Simulation summary

Compound	Method	Remark	Result
tetragonal InGaAs2(100) [zincblende (110)] on monoclinic BiSe2(100)	r2SCAN+rVV10	-	interface separation energy 1.12 J/m2; shortest film–substrate distance 2.42 angstrom; interfacial dipole energy 0.56 eV
cubic NdZn(110) on tetragonal ZnF2(100)	r2SCAN+rVV10	this method failed a lab check: work of separation	interface separation energy 1.73 J/m2
cubic GeTe(100) on rhombohedral CuGaO2(01-12)	r2SCAN+rVV10	-	interface separation energy 0.590 J/m2; shortest film–substrate distance 3.03 angstrom; interfacial dipole energy -0.326 eV
cubic BaO(100) on cubic KCl(100)	r2SCAN+rVV10	-	interface separation energy 0.247 J/m2; shortest film–substrate distance 3.27 angstrom; interfacial dipole energy 0.107 eV